{"compound": "MoWTl2O8", "space_group": "Immm", "method": "WC", "density of states within about 0.4 eV of the Fermi level [states/eV per atom]": 0.316}
{"compound": "tetragonal GaIr2Fe4Ge", "space_group": "P-4m2", "system": "neutral iron-site vacancy (V_Fe) (site 1 of 3), 32 atoms per supercell", "method": "GGA-PBEsol", "density of states within about 0.4 eV of the Fermi level [states/eV per atom]": 0.723, "spin polarisation near the Fermi level [%]": -27.26, "net spin moment of the cell [μB]": 35.87, "largest spin moment on one atom [μB]": 2.791}
{"compound": "trigonal Y3Sb2S", "space_group": "P-3m1", "method": "HSE", "density of states within about 0.4 eV of the Fermi level [states/eV per atom]": 0.251}
{"compound": "trigonal AlGa5N4Sb2", "space_group": "P3m1", "method": "SCAN", "remark": "doubtful", "density of states within about 0.4 eV of the Fermi level [states/eV per atom]": 0.215}
{"compound": "B2 RuV", "space_group": "Pm-3m", "method": "r²SCAN", "density of states within about 0.4 eV of the Fermi level [states/eV per atom]": 1.584}
{"compound": "AuZnAs", "space_group": "P-42m", "method": "r²SCAN", "remark": "doubtful", "density of states within about 0.4 eV of the Fermi level [states/eV per atom]": 0.314, "energy relative to the F-43m order [meV/atom]": 28.45}
{"compound": "C15 Co2Ti", "space_group": "Fd-3m", "system": "magnesium-on-cobalt substitution (Mg_Co), 1 in every 16 substituted", "method": "HSE", "density of states within about 0.4 eV of the Fermi level [states/eV per atom]": 0.862}